Simulation summary

Crystal; Symmetry; Theory; Result
Cs2PbNp3S8; R3m; r²SCAN+rVV10; hole mass (in the ab plane) 16 m_e
BaMnSn2Se4; Cmcm; r²SCAN+rVV10; "hole mass (along a) 0.14 m_e; hole mass (along b) 0.30 m_e; hole mass (along c) 0.35 m_e"
AcScWO6; P-31c; r²SCAN; "hole mass (in the ab plane) 1.4 m_e; hole mass (along c) 1.7 m_e"
Sc2(SeO4)3; P21/c; r²SCAN; "hole mass (along b) 8.4 m_e; hole mass (at 20° from the normal to the bc plane) 9.7 m_e; hole mass (along [10−1]) 45 m_e"
SrCd2Sb2; P-3m1; r²SCAN+rVV10; "hole mass (in the ab plane) 0.24 m_e; hole mass (along c) 0.49 m_e"
Li2SeCl6; R-3; r²SCAN+rVV10; "hole mass (in the ab plane) 4.0 m_e; hole mass (along c) 13 m_e"
LiPb2B5O10; P21/m; r²SCAN; "hole mass (at 11° from a) 1.5 m_e; hole mass (along b) 2.9 m_e; hole mass (at 11° from the normal to the ab plane) 4.5 m_e"
Ba2MnSi2O7Cl; P4bm; r²SCAN+U; "hole mass (in the ab plane) 45 m_e; hole mass (along c) 1.4 m_e"
Li3SmHo2S6; C2/m; r²SCAN; "hole mass (normal to the ab plane) 0.45 m_e; hole mass (along a) 2.2 m_e; hole mass (along b) 2.2 m_e"
Nd4Zr3TiO14; R-3m; r²SCAN; "hole mass (in the ab plane) 1.8 m_e; hole mass (along c) 1.0 m_e"
TlIn2UI6; R3; r²SCAN+U; hole mass (in the ab plane) 4.8 m_e
Rb5KI6; C2/m; r²SCAN+rVV10; "hole mass (at 3° from [10−1]) 2.5 m_e; hole mass (across that direction) 2.5 m_e"
C16H28Cu4I4N4O2S2; P-1; r²SCAN+rVV10; "hole mass (at 5° from a) 3.0 m_e; hole mass (at 9° from b) 37 m_e"
Ac(OH)2Cl; Pnma; r²SCAN; "hole mass (along b) 1.3 m_e; hole mass (along a) 2.1 m_e; hole mass (along c) 2.3 m_e"
C7H5Br2NS; P21/c; r²SCAN+rVV10; "hole mass (at 4° from the normal to the bc plane) 3.8 m_e; hole mass (along b) 8.1 m_e; hole mass (at 4° from c) 36 m_e"
C16H22ORu; P-1; r²SCAN+rVV10; "hole mass (at 7° from the normal to the ac plane) 5.1 m_e; hole mass (at 12° from the normal to the ab plane) 12 m_e; hole mass (at 9° from a) 42 m_e"